Calculated properties

At the PET-OMat-S (machine-learned potential) level, orthorhombic HgMg2ZnTe4 (Pmm2) shows a conventional cell volume of 270.2 Å³ and a number of atoms in the cell of 8.

At the r2SCAN+rVV10 level, triclinic Ge5C2F2 (P1) shows a conventional cell volume of 936.4 Å³ and a number of formula units Z of 6.

At the PET-OMat-S (machine-learned potential) level, rhombohedral Ni3Cu3Sn2 (R3m) shows a conventional cell volume (hexagonal axes, 24 atoms) of 326.5 Å³.

At the DFT (r2SCAN) level, LaPtPdIn (R3m) shows a conventional cell volume (hexagonal axes) of 268.0 Å³ and a number of formula units Z of 3.

At the DFT (PBEsol) level, Ge2Si9C (P3m1) shows a conventional cell volume of 225.7 Å³ and a number of atoms in the cell of 12.

At the DFT (r2SCAN) level, tetragonal Mo3ZnSi5 (I4mm) shows a conventional cell volume (Z = 2) of 246.1 Å³.

At the rVV10 level, orthorhombic Cu2Si2S3O3 (Pmm2) shows a conventional cell volume of 166.0 Å³ and a number of formula units Z of 1.

At the DFT (r2SCAN) level, hexagonal Sr3La2Pb3 (P63/mcm) shows a conventional cell volume of 609.8 Å³ and a number of formula units Z of 2.

According to MACE-MPA-0 (machine-learned potential), tetragonal RhNi4Al5 (P4/mmm) has a conventional cell volume (10 atoms) of 123.3 Å³ and a volume per atom of 12.33 Å³.

According to PET-MAD-S 1.6 (machine-learned potential), tetragonal SrScIn (P4/nmm) has a conventional cell volume of 193.8 Å³ and a number of atoms in the cell of 6.

At the BEEF-vdW level, triclinic SnPb5C4Ge2 (P1) shows a conventional cell volume (Z = 1) of 281.7 Å³.

According to DFT (PBEsol), tetragonal TiTaZrAl5 (P4/mmm) has a conventional cell volume of 132.3 Å³, a number of atoms in the cell of 8 and a volume per atom of 16.54 Å³.

At the DFT (PBEsol) level, triclinic CsK3H4S2Se2 (P1) shows a conventional cell volume of 309.1 Å³, a number of formula units Z of 1 and a volume per atom of 25.76 Å³.

At the DFT (r2SCAN) level, tetragonal BaMg2AuZn (I4mm) shows a conventional cell volume (10 atoms) of 255.1 Å³.

According to MACE-MPA-0 (machine-learned potential), rock-salt NbC (Fm-3m) has a conventional cell volume (8 atoms) of 91.26 Å³.

At the GFN1-xTB (tight binding) level, hexagonal Sn (P63/mmc) shows a conventional cell volume (8 atoms) of 275.7 Å³.

At the DFT (r2SCAN) level, trigonal Ga16Ge15As8Te8 (P3m1) shows a conventional cell volume (Z = 1) of 1235 Å³.

According to r2SCAN+rVV10, orthorhombic Mg3HgPo4 (Pmn21) has a conventional cell volume (16 atoms) of 589.3 Å³ and a volume per atom of 36.83 Å³.

According to r2SCANh, Mn11GaGe11O33(BO3) (P1) has a conventional cell volume of 691.2 Å³ and a number of formula units Z of 1.

According to SevenNet-0 (machine-learned potential), WC-type MoP has a conventional cell volume of 29.20 Å³ and a number of atoms in the cell of 2.

According to DFT (r2SCAN), Ca2NiN2 (C2/m) has a conventional cell volume (Z = 4) of 300.7 Å³.

At the vdW-DF2 level, trigonal Ca6Bi3Br2Cl (P31m) shows a conventional cell volume of 464.8 Å³ and a number of formula units Z of 1.

According to DFT (r2SCAN), orthorhombic Na3Ta2NbO9 (Cmmm) has a conventional cell volume (30 atoms) of 368.6 Å³.

According to DFT (r2SCAN), orthorhombic LaNi3PtGa6 (Amm2) has a conventional cell volume of 342.2 Å³, a number of formula units Z of 2 and a volume per atom of 15.55 Å³.